* CaLaSi2Te6 [R3, rhombohedral]: r²SCAN+rVV10 unit cell volume (hexagonal axes) 1018 Å³, number of atoms in the cell 30, volume per atom 33.93 Å³
* ScCo2Ga4 [R-3m]: HSE12s unit cell volume (hexagonal axes) 302.7 Å³, number of formula units Z 3, volume per atom 14.41 Å³
* Pt3SSe5 [Cm, monoclinic]: r²SCAN+rVV10 unit cell volume (Z = 2) 377.5 Å³
* Zr2Co2Pd [Immm, orthorhombic]: r²SCAN unit cell volume 158.8 Å³, number of formula units Z 2
* CsRb3Gd4S8 [R-3m]: r²SCAN unit cell volume (hexagonal axes) 1372 Å³, number of formula units Z 3
* orthorhombic perovskite calcium zirconate: PBEsol unit cell volume 254.3 Å³, number of atoms in the cell 20
* NiAl2 [Fm-3m, cubic]: PBEsol unit cell volume (Z = 4) 178.7 Å³
* ScTiP [P4/nmm, tetragonal]: PBEsol unit cell volume 96.77 Å³, number of formula units Z 2